Calculated properties

At the DFT (r2SCAN) level, chalcopyrite LiGaTe2 (I-42d) (remark: signs depend on the cell's orientation) shows a second-order NLO tensor element d14 of 48.3 pm/V. At the DFT (r2SCAN) level, SrIn(BF4)F2 (P1) (remark: signs depend on the cell's orientation) shows a second-order NLO tensor element d11 of 2.06 pm/V, a second-order NLO tensor element d16 of -1.61 pm/V, a second-order NLO tensor element d33 of 1.44 pm/V, a second-order NLO tensor element d14 of 0.61 pm/V, a second-order NLO tensor element d13 of 0.49 pm/V and a second-order NLO tensor element d31 of -0.42 pm/V. According to DFT (r2SCAN), Cd4Al6MoO16 (I-43m, no. 217) (remark: signs depend on the cell's orientation) has a second-order NLO tensor element d14 of 0.65 pm/V. According to DFT (r2SCAN), Sn2B2O5 (P1) (remark: signs depend on the cell's orientation) has a second-order NLO tensor element d11 of 3.23 pm/V, a second-order NLO tensor element d33 of -2.90 pm/V, a second-order NLO tensor element d12 of -1.52 pm/V, a second-order NLO tensor element d13 of 1.31 pm/V, a second-order NLO tensor element d22 of -1.13 pm/V and a second-order NLO tensor element d16 of 0.81 pm/V. At the DFT (r2SCAN) level, TeS (P1) (remark: signs depend on the cell's orientation) shows a second-order NLO tensor element d23 of -12.7 pm/V, a second-order NLO tensor element d32 of 12.7 pm/V, a second-order NLO tensor element d31 of -9.57 pm/V and a second-order NLO tensor element d33 of -3.31 pm/V. At the DFT (r2SCAN) level, CsZn2(BO3)Cl2 (R32) (remark: signs depend on the cell's orientation) shows a second-order NLO tensor element d11 of 0.60 pm/V. At the DFT (r2SCAN) level, LaY3O6 (C2, no. 5) (remark: signs depend on the cell's orientation) shows a second-order NLO tensor element d16 of -0.56 pm/V, a second-order NLO tensor element d22 of 0.16 pm/V, a second-order NLO tensor element d23 of 0.16 pm/V and a second-order NLO tensor element d14 of 0.01 pm/V. At the DFT (r2SCAN) level, AgZn2GaO4 (I-42m, no. 121) (remark: signs depend on the cell's orientation) shows a second-order NLO tensor element d14 of 69.5 pm/V.